Mo4C2SiGe in P-6m2 / DFT-PBEsol / volume of the unit cell: 102.4 Å³ / number of formula units Z: 1
cobalt tin fluoride (CoSnF6) in R-3, no. 148 / r2SCAN+rVV10 / volume of the unit cell (hexagonal axes, 24 atoms): 305.0 Å³ / volume per atom: 12.71 Å³
thorium rhodium germanide (ThRhGe) in Cmcm, no. 63 / DFT-r2SCAN / volume of the unit cell: 256.3 Å³ / number of formula units Z: 4
platinum sulfide (PtS2) in P63mc, no. 186 / r2SCAN+D3(BJ) / volume of the unit cell (Z = 2): 114.9 Å³